Simulation summary

HfIrY (Pnma) by r²SCAN → field gradient Vzz (Y) -2.38 ×10²¹ V/m², field gradient's asymmetry (Y) 0.26, field gradient Vzz (Hf) 8.47 ×10²¹ V/m², quadrupole coupling size (Hf) 690 MHz, highest NQR line (Hf) 148 MHz
CaNa8Pd (Cmcm) by r²SCAN → bulk modulus 10 GPa
PtRu3Y2 (R-3m) by r²SCAN → nearest neighbours (Ru–Ru) 2.61 Å, nearest neighbours (Ru–Pt) 2.72 Å, nearest neighbours (Y–Pt) 3.08 Å
tetragonal CuInS2 (110) on top of cubic SiGe (110) by r2SCAN+rVV10 → work of separation 1.97 J/m², shortest distance across 2.23 Å
O6PoTi2 (Pbcn), gap: own, wavelength: 589, thickness: 500 by r²SCAN → calculated height of the onset of absorption above the band gap 0.13 eV, refractive index at 589 nm 2.66, birefringence at 589 nm 0.177
AgBr3Sn (P2_1/m) by r2SCAN+rVV10 → energy above hull 20 meV/atom, cohesive energy 2.87 eV/atom, density 5.35 g/cm³, formation energy with spin-orbit coupling -0.644 eV/atom
GeN4SnZn2 (Pmn2_1), (110) facet, GeN-terminated, with ZnN beneath, from the bulk band edges by HSE06 → surface ionization energy 6.14 eV
Al2La5Ru3 (I2_13) by r²SCAN (remark: metallic, and in good metals electrons carry most of the heat) → electronic thermal conductivity by Wiedemann Franz at 300 K 3.7 W/(m K), bulk over shear modulus 3.07, longitudinal sound speed 3.83 km/s, transverse sound speed 1.82 km/s, mean sound speed 2.05 km/s, Debye temperature 210 K, minimum lattice thermal conductivity 0.49 W/(m K)
CoTc/amorphous HfSiO4 by r2SCAN with HSE06 band edges (remark: a learned potential made the glass; doubtful) → hole barrier 4.321 eV
PtSe2/GaS vdW heterojunction by r2SCAN+rVV10 with HSE06 band edges (remark: this method failed a lab check: barrier for holes) → hole barrier from the lower sheet into the upper -0.992 eV
Co13GeN3Zn2 (C2/m) by r²SCAN → shear modulus 103 GPa, Young's modulus 267 GPa
BaBiO6SbSr (R3) by r²SCAN → elastic constant (C15) -14.9 GPa
O7Rb4Si2Zn (P-1) by r2SCAN + spin-orbit coupling → valence spin splitting 0.00 meV, valence spin splitting coefficient α 0.00 eV Å, conduction spin splitting 0.00 meV, conduction spin splitting coefficient α 0.00 eV Å
Fe3S4 (P-1) by r²SCAN → resistivity times mean free path along worst axis 136 ×10⁻¹⁶ Ω m², spin polarisation of current 29 %
NpOs2Si2 (I4/mmm) by r²SCAN → resistivity times mean free path along worst axis 19.3 ×10⁻¹⁶ Ω m², spin polarisation of current -9 %
K5NaCe2(SO4)6 (C2/m) by r2SCAN+U → rms displacement at 298 K (K, a) 0.175 Å, rms displacement at 298 K (K, b) 0.126 Å, rms displacement at 298 K (K, c) 0.125 Å, rms displacement at 298 K (Na, a) 0.128 Å, rms displacement at 298 K (Na, b) 0.109 Å, rms displacement at 298 K (Na, c) 0.112 Å
Ca4IrLa4Ru (I4/mmm) by r²SCAN → volume 36.6 Å³/atom
Ag3Au2Pt2 (C2/m) by r²SCAN → interband ε2 (3 eV) 11, interband ε2 (5 eV) 4.8
AgCo2Ni3 (P4/mmm), +0.75% (001) biaxial strain by r²SCAN → lowest optical phonon at the zone centre (negative if imaginary) 86.51 cm⁻¹
Ag2F5H2 (Immm), (100) facet, 3.5 Å thick film by HSE06 → density of states within about 0.2 eV of the Fermi level 0.337 states/eV per atom
sillenite Bi12CrO20 by r2SCAN+U → energy above hull 1 meV/atom, density 9.02 g/cm³, formation energy with spin-orbit coupling -1.292 eV/atom
AlGa4InSb6 (Cm), Va_Ga^{0} (site 2 of 2), cell size N_atoms = 36 by HSE06 → calculated widest gap near the Fermi level 0.536 eV, calculated gap between filled and empty levels 0.000 eV
Rh8Zn (I4/mmm) by r²SCAN → absorption of a small sphere in water (400 to 700 nm) 8.1 μm²/μm³, absorption of a small sphere in water (700 to 1350 nm) 1.7 μm²/μm³
BiMnO6Pb (P-31c) by r²SCAN → states at the Fermi level 0.23 per eV per atom
NiAs-type IrSn (P6_3/mmc), (11-20)-plane biaxial strain: +1.5%, cell clamped out of plane by MACE-MPA-0 (machine-learned potential) → lowest optical phonon at the zone centre (negative if imaginary) 85.15 cm⁻¹
Ag2Au2CaSi4Sr (C222) by r²SCAN → lowest optical phonon at the zone centre (negative if imaginary) 59.72 cm⁻¹
alpha-Th by r²SCAN → states at Fermi level with spin-orbit coupling 1.11 per eV per atom
HfO4Zr (Pc), La_Zr-Sr_Hf complex, alloy in an ordered configuration by r²SCAN (remark: the host may rearrange around La_Zr–Sr_Hf(+2); the host may rearrange around La_Zr–Sr_Hf(+1)) → transition level above valence band (+2/+1) -0.17 eV
BaCa4Rh2 (Ima2) by r²SCAN → states at the Fermi level 0.58 per eV per atom
AsPSnZn (Cc) by r²SCAN → powder d 119 pm/V, largest d with pump and harmonic polarised alike 188 pm/V, Miller ratio 0.091 pm/V
Al4PtRhSr2 (Amm2) by r²SCAN → shear modulus 37.7 GPa, Young's modulus 94.1 GPa, Poisson ratio 0.25, density 5.42 g/cm³, hydrostatic bulk modulus 58.9 GPa, universal anisotropy index 0.83
2H-CrS2 (P63/mmc) by r²SCAN → energy of formation -0.69 eV/atom